Computed values

triclinic Br₆HPa (space group P1̄)
functional: r²SCAN+rVV10 shifted to the HSE06 gap
RI (long-wavelength limit): 1.97
ε_inf: 3.88
589 nm refractive index: 2.05
double refraction at long wavelengths: 0.244
birefringence Δn at 589 nm: 0.279
Abbe number (νd): 16

orthorhombic Ca₅Al₂P₆ (calcium aluminum phosphide) (space group Pbam)
functional: r2SCAN meta-GGA
root-mean-square displacement of calcium atoms along a at 298 K: 0.090 angstrom
root-mean-square displacement of calcium atoms along b at 298 K: 0.093 angstrom
rms displacement of Ca along c at 298 K: 0.096 angstrom
root-mean-square displacement of aluminum atoms along a at 298 K: 0.088 angstrom
root-mean-square displacement of aluminum atoms along b at 298 K: 0.089 angstrom
rms displacement of Al along c at 298 K: 0.081 angstrom

cubic perovskite BaNbO₃ (space group Pm3̄m)
functional: r2SCAN meta-GGA
remark: without LO-TO splitting
top zone-centre optical mode: 523 cm-1

AgBiZrS4 (space group Imma)
functional: HSE06 with spin–orbit coupling
intrinsic Seebeck coefficient at 900 K with DOS scattering: -197 uV/K

rhombohedral AlCdSbSe (space group R3m)
functional: HSE06 with spin–orbit coupling
σaa/τ at zero doping and T = 600 K: 8.6e-05 ×10¹⁸ per Ω m s
σaa/τ at zero doping and T = 900 K: 0.0049 ×10¹⁸ per Ω m s
σc/τ (undoped, 600 K): 7.7e-05 ×10¹⁸ per Ω m s
σc/τ (undoped, 900 K): 0.0045 ×10¹⁸ per Ω m s

tetragonal Nb₈PdSb₄Si₂ (space group I4̄2m)
functional: r2SCAN meta-GGA
Nb 4d orbital occupancy per atom: 4.4
mean energy of the filled niobium 4d states measured from the Fermi level: -2.69 eV
Pd 4d orbital occupancy per atom: 9.4
mean energy of the filled palladium 4d states measured from the Fermi level: -3.68 eV
Si 3p orbital occupancy per atom: 2.7
mean energy of the filled silicon 3p states measured from the Fermi level: -4.54 eV

Na2Ca3Si3O10 (space group C2/c), at 300 K
functional: r2SCAN meta-GGA
phonon thermal conductivity: 4.2 W m⁻¹ K⁻¹
κL (isotopically pure): 4.2 W m⁻¹ K⁻¹
lattice thermal conductivity κL for 100 nm grains: 3.1 W m⁻¹ K⁻¹
thermal diffusivity due to phonons: 1.9 mm²/s
CV/V: 2.24 MJ/(m³ K)
heat-capacity-weighted relative anharmonic linewidth (% of phonon frequency): 2.0

tetragonal intermetallic ZrTi₂Ru₃ (space group P4/mmm)
functional: r2SCAN meta-GGA
density of states at the Fermi level: 0.24 per eV per atom

triclinic C₁₂H₁₉N₃O₂ (space group P1̄)
functional: r²SCAN+rVV10
electron band mass: 8.10 m0

YZrGe (space group P4/nmm)
functional: PET-OMat-S (machine-learned potential)
bulk elastic modulus: 76 GPa

Eu(BF4)Cl (space group Pmn21)
functional: r2SCAN meta-GGA
atomic volume: 14 Å3/atom

monoclinic K₂NaInBr₆ (potassium sodium indium bromide) (space group P2₁/c)
functional: r²SCAN+rVV10
electron band mass: 0.68 m0

orthorhombic intermetallic Ca₃PtCu (space group Pmmn)
functional: r2SCAN meta-GGA
C11: 72.3 GPa
C12: 37.2 GPa
C13: 34.9 GPa
C22: 51.1 GPa
C23: 10.0 GPa
C33: 70.1 GPa

orthorhombic Na₂PtSe₂ (sodium platinum selenide) (space group Cmc2₁)
functional: r2SCAN meta-GGA
remark: signs depend on the cell's orientation
SHG coefficient d31: 39.9 pm/V
SHG coefficient d33: 14.2 pm/V
SHG coefficient d32: -1.12 pm/V

trigonal ordered Mg₀.₅Cd₀.₂₅Zn₀.₂₅O(112̄0) (space group P3m1), 8.3 Å film
functional: r2SCAN meta-GGA
theoretical electronic band gap: 1.9 eV

trigonal CGe₂Pb₂Si (space group P3m1)
functional: r²SCAN+rVV10
remark: doubtful: it includes the strain energy of another functional's geometry
ΔEf: 0.6 eV per atom

orthorhombic AuCa₂CuSn₂Zn₄ (space group Amm2)
functional: N12
remark: doubtful: it relaxed to a cell whose proportions differ from the given one's by over 8%
atomic volume: 20 Å3/atom

MgLa2CBi (space group P4/mmm), Cd substituting for Mg, 1 in 6
functional: HSE06 hybrid DFT
substitutional energy: 0.4 eV

PbNiF6 (space group R-3)
functional: r²SCAN+U
C11: 56.1 GPa
C12: 0.1 GPa
C13: 29.9 GPa
C33: 84.2 GPa
C44: 44.3 GPa
C14: -19.6 GPa

a-Sb₅₉Te₄₁
functional: r²SCAN with HSE06's shift
remark: a learned potential made the glass
n (λ = 1550 nm): 5.616

SiAsSe (space group Pnna)
functional: r²SCAN+rVV10
electron band mass: 1.00 m0

triclinic ordered AgCd₀.₅Zn₁.₅GaS₄ (space group P1), substitutional chlorine impurity at the sulfur site (site 2 of 8), 1 in 16
functional: DFT-LDA
total spin magnetic moment of the cell: 0.926 μ_B
max. atomic spin moment ms: 0.445 μ_B

monoclinic intermetallic Hf₂Zr₂Co₂In₅ (space group P2/m)
functional: r2SCAN meta-GGA
Hf 5d orbital occupancy per atom: 3.1
mean energy of the filled hafnium 5d states measured from the Fermi level: -2.39 eV
Zr 4d orbital occupancy per atom: 3.2
mean energy of the filled zirconium 4d states measured from the Fermi level: -2.03 eV
Co 3d orbital occupancy per atom: 7.8
mean energy of the filled cobalt 3d states measured from the Fermi level: -2.23 eV

monoclinic Ba₂O₈P₂Pd (space group C2/m), electrons in the conduction band
functional: HSE06 with spin–orbit coupling
Seebeck coefficient at 600 K and a carrier concentration of 1e+18 cm⁻³: -749 uV/K
Seebeck coefficient at 600 K and a carrier concentration of 1e+19 cm⁻³: -551 uV/K
Seebeck coefficient at 600 K and a carrier concentration of 1e+20 cm⁻³: -352 uV/K
Seebeck coefficient at 600 K and a carrier concentration of 1e+21 cm⁻³: -143 uV/K